Computed values

We ran the learned potential PET-MAD, at its own relaxed structure and not DFT's on Hf6Zr3N (C2/m) and found that its average atomic volume at the MLIP-relaxed geometry is 20.84 Å³ per atom, its energy of formation from structural optimisation using only a machine-learning force field is -0.391 eV per atom and its energy above the convex hull after relaxation with a machine-learned potential alone is 37 meV/atom.
When La$_6$Mg$_2$Cu (P-62m, hexagonal) is calculated with a learned potential, which relaxed it where DFT didn't, the average atomic volume at the MLIP-relaxed geometry is 31.29 Å³ per atom, the energy of formation from structural optimisation using only a machine-learning force field is -0.050 eV per atom and the energy above the convex hull after relaxation with a machine-learned potential alone is 42 meV/atom.
We ran a learned potential, which relaxed it where DFT didn't on RbZnGaAs$_2$ (I-4m2, tetragonal) and found that its average atomic volume at the MLIP-relaxed geometry is 24.25 Å³ per atom, its energy of formation from structural optimisation using only a machine-learning force field is -0.489 eV per atom and its energy above the convex hull after relaxation with a machine-learned potential alone is 18 meV/atom.
When Cs3AuHg (R3c) is calculated with a learned potential, which relaxed it where DFT didn't, the average atomic volume at the MLIP-relaxed geometry is 54.97 Å³ per atom, the energy of formation from structural optimisation using only a machine-learning force field is -0.117 eV per atom and the energy above the convex hull after relaxation with a machine-learned potential alone is 54 meV/atom.
We ran a learned potential, which relaxed it where DFT didn't on LiOsO3 (Pnma) and found that its average atomic volume at the MLIP-relaxed geometry is 9.55 Å³ per atom, its energy of formation from structural optimisation using only a machine-learning force field is -1.408 eV per atom and its energy above the convex hull after relaxation with a machine-learned potential alone is 11 meV/atom.
When titanium monosilicide (Cmcm, orthorhombic) is calculated with a learned potential, which relaxed it where DFT didn't, the average atomic volume at the MLIP-relaxed geometry is 14.68 Å³ per atom, the energy of formation from structural optimisation using only a machine-learning force field is -0.705 eV per atom and the energy above the convex hull after relaxation with a machine-learned potential alone is -28 meV/atom.
When BaSrPd (P2$_1$3, cubic) is calculated with a learned potential, which relaxed it where DFT didn't, the average atomic volume at the MLIP-relaxed geometry is 37.86 Å³ per atom, the energy of formation from structural optimisation using only a machine-learning force field is -0.394 eV per atom and the energy above the convex hull after relaxation with a machine-learned potential alone is 46 meV/atom.
We ran a learned potential, which relaxed it where DFT didn't on Na$_3$Al$_3$Sb$_4$ (I-43d, cubic) and found that its average atomic volume at the MLIP-relaxed geometry is 24.82 Å³ per atom, its energy of formation from structural optimisation using only a machine-learning force field is -0.245 eV per atom and its energy above the convex hull after relaxation with a machine-learned potential alone is 150 meV/atom.
We ran a learned potential, which relaxed it where DFT didn't on NbPb3SiP (P4/nmm) and found that its average atomic volume at the MLIP-relaxed geometry is 22.27 Å³ per atom, its energy of formation from structural optimisation using only a machine-learning force field is -0.283 eV per atom and its energy above the convex hull after relaxation with a machine-learned potential alone is 87 meV/atom.
When RbLiHfO$_3$ (Cmcm, orthorhombic) is calculated with a learned potential, which relaxed it where DFT didn't, the average atomic volume at the MLIP-relaxed geometry is 13.98 Å³ per atom, the energy of formation from structural optimisation using only a machine-learning force field is -2.920 eV per atom and the energy above the convex hull after relaxation with a machine-learned potential alone is 12 meV/atom.
When ScNb5Ga3Si (Amm2) is calculated with a learned potential, which relaxed it where DFT didn't, the average atomic volume at the MLIP-relaxed geometry is 16.78 Å³ per atom, the energy of formation from structural optimisation using only a machine-learning force field is -0.492 eV per atom and the energy above the convex hull after relaxation with a machine-learned potential alone is 55 meV/atom.
When ordered Ba$_{0.75}$Sr$_{0.25}$Al$_2$ (P4mm, tetragonal) is calculated with a learned potential, which relaxed it where DFT didn't, the average atomic volume at the MLIP-relaxed geometry is 27.81 Å³ per atom, the energy of formation from structural optimisation using only a machine-learning force field is -0.290 eV per atom and the energy above the convex hull after relaxation with a machine-learned potential alone is 20 meV/atom.
We ran the learned potential PET-MAD, at its own relaxed structure and not DFT's on potassium orthogermanate (P-1, triclinic) and found that its average atomic volume at the MLIP-relaxed geometry is 18.03 Å³ per atom, its energy of formation from structural optimisation using only a machine-learning force field is -1.814 eV per atom and its energy above the convex hull after relaxation with a machine-learned potential alone is 17 meV/atom.
When niobium dioxide bromide (P-6, hexagonal) is calculated with the learned potential PET-MAD, at its own relaxed structure and not DFT's, the average atomic volume at the MLIP-relaxed geometry is 22.16 Å³ per atom, the energy of formation from structural optimisation using only a machine-learning force field is -2.279 eV per atom and the energy above the convex hull after relaxation with a machine-learned potential alone is 68 meV/atom.
When LiPb$_2$O$_2$Br (Cm, monoclinic) is calculated with a learned potential, which relaxed it where DFT didn't, the average atomic volume at the MLIP-relaxed geometry is 21.12 Å³ per atom, the energy of formation from structural optimisation using only a machine-learning force field is -1.349 eV per atom and the energy above the convex hull after relaxation with a machine-learned potential alone is 20 meV/atom.
We ran a learned potential, which relaxed it where DFT didn't on sodium aurate (Pnma, orthorhombic) and found that its average atomic volume at the MLIP-relaxed geometry is 13.24 Å³ per atom, its energy of formation from structural optimisation using only a machine-learning force field is -0.830 eV per atom and its energy above the convex hull after relaxation with a machine-learned potential alone is 39 meV/atom.
When Zr2CuBe3 (Imm2) is calculated with a learned potential, which relaxed it where DFT didn't, the average atomic volume at the MLIP-relaxed geometry is 14.02 Å³ per atom, the energy of formation from structural optimisation using only a machine-learning force field is -0.118 eV per atom and the energy above the convex hull after relaxation with a machine-learned potential alone is 83 meV/atom.
We ran a learned potential, which relaxed it where DFT didn't on CsNiAuF6 (I-4m2) and found that its average atomic volume at the MLIP-relaxed geometry is 17.49 Å³ per atom, its energy of formation from structural optimisation using only a machine-learning force field is -1.810 eV per atom and its energy above the convex hull after relaxation with a machine-learned potential alone is 185 meV/atom.